Calculated properties

r2SCAN+rVV10 predicts that cubic rubidium copper indium chloride (Rb2CuInCl6) (No. 225) has a volume of the unit cell (40 atoms) of 1007 Å³ and a volume per atom of 25.18 Å³.

r²SCAN gives Ca4Rh4SnSi2GeN4 (Pm) a volume of the unit cell of 266.2 Å³ and a number of formula units Z of 1.

r²SCAN gives CaSO4 (Cmcm) a volume of the unit cell (24 atoms) of 331.1 Å³.

PBE predicts that zinc-blende CdSe (F-43m) has a volume of the unit cell of 238.7 Å³ and a number of atoms in the cell of 8.

r2SCAN+rVV10 predicts that tetragonal Nb-Ni-Zn compound NbNi2Zn3 (No. 123) has a volume of the unit cell of 77.09 Å³ and a number of atoms in the cell of 6.

rev-vdW-DF2 gives In6TeS3Se2 (Cm) a volume of the unit cell (24 atoms) of 704.9 Å³.

r²SCAN gives monoclinic scandium ruthenium carbide (Sc2Ru2C3) (No. 12) a volume of the unit cell of 175.7 Å³, a number of formula units Z of 2 and a volume per atom of 12.55 Å³.

r2SCAN+rVV10 gives orthorhombic YPoBr (No. 59) a volume of the unit cell (Z = 2) of 216.5 Å³.

MACE-MPA-0 (machine-learned potential) predicts that LiYS2 (I41/amd) has a volume of the unit cell of 328.7 Å³ and a number of atoms in the cell of 16.

PET-MAD-S 1.6 (machine-learned potential) predicts that monoclinic Sc5SiSe3S (No. 8) has a volume of the unit cell (20 atoms) of 399.4 Å³ and a volume per atom of 19.97 Å³.

PET-MAD-S 1.6 (machine-learned potential) predicts that hexagonal barium monoaluminate (BaAl2O4) (No. 182) has a volume of the unit cell of 208.3 Å³, a number of atoms in the cell of 14 and a volume per atom of 14.88 Å³.

rVV10 predicts that 1T-tantalum(IV) sulfide has a volume of the unit cell (Z = 1) of 59.73 Å³ and a volume per atom of 19.91 Å³.

r²SCAN gives Ba3HfSn2O9 (P4/mmm) a volume of the unit cell of 213.6 Å³ and a number of atoms in the cell of 15.

BEEF-vdW predicts that cubic Zn2SiS4 (No. 227) has a volume of the unit cell (56 atoms) of 1032 Å³ and a volume per atom of 18.43 Å³.

PBEsol predicts that Mg4Hg2Te5S (P1) has a volume of the unit cell of 381.6 Å³ and a number of atoms in the cell of 12.

PBEsol gives tetragonal Ir-Zn compound Ir4Zn5 (No. 139) a volume of the unit cell (Z = 2) of 248.9 Å³ and a volume per atom of 13.83 Å³.

r²SCAN predicts that hexagonal actinium platinum silicide (Ac2Pt3Si) (No. 191) has a volume of the unit cell (Z = 2) of 290.0 Å³.

r2SCAN+U predicts that NpAmO3 (Pnma) has a volume of the unit cell (Z = 4) of 314.2 Å³.

PBEsol gives monoclinic In3Ga5Al2P6As4 (No. 5) (remark: doubtful: it relaxed to a cell whose proportions differ from the given one's by over 8%) a volume of the unit cell of 908.5 Å³ and a number of atoms in the cell of 40.

PET-MAD-S 1.6 (machine-learned potential) predicts that BaGeF6 (R-3m) has a volume of the unit cell (hexagonal axes, 24 atoms) of 332.0 Å³ and a volume per atom of 13.83 Å³.

optB86b-vdW gives monoclinic AuPS4 (No. 5) a volume of the unit cell of 288.5 Å³ and a number of formula units Z of 2.

r²SCAN predicts that MgPt2Al (P4/mmm) has a volume of the unit cell of 59.88 Å³, a number of formula units Z of 1 and a volume per atom of 14.97 Å³.

r²SCAN gives monoclinic gallium aluminum sulfide (GaAlS3) (No. 9) a volume of the unit cell (20 atoms) of 437.4 Å³.

r²SCAN gives cubic Sc-Pt-Cu-Al compound ScPtCuAl (No. 216) a volume of the unit cell of 245.9 Å³ and a number of formula units Z of 4.

PET-OMAD-S+D3(BJ) (machine-learned potential) predicts that β-GaSe (P63/mmc) has a volume of the unit cell (8 atoms) of 183.5 Å³.

AM05 gives trigonal CaMg2N2O8 (No. 147) a volume of the unit cell of 154.7 Å³ and a number of atoms in the cell of 13.

PBEsol predicts that AgAlTe2 (I-42d) has a volume of the unit cell (16 atoms) of 478.6 Å³.

PET-OMAD-S (machine-learned potential) predicts that rhombohedral CuGePS (No. 160) has a volume of the unit cell (hexagonal axes, 12 atoms) of 221.3 Å³.

r²SCAN gives orthorhombic rubidium thallium aluminum oxide (RbTlAl2O4) (No. 61) a volume of the unit cell of 990.1 Å³ and a number of atoms in the cell of 64.

r²SCAN predicts that triclinic cobalt rhodium bismuth phosphide (CoRh3Bi4P4) (No. 1) has a volume of the unit cell of 230.7 Å³ and a number of formula units Z of 1.

PET-OMAD-S (machine-learned potential) predicts that trigonal Cd6Hg2Se5Te3 (No. 156) has a volume of the unit cell (16 atoms) of 488.3 Å³.

r²SCAN predicts that AlNb3O6 (P6322) has a volume of the unit cell of 219.2 Å³, a number of formula units Z of 2 and a volume per atom of 10.96 Å³.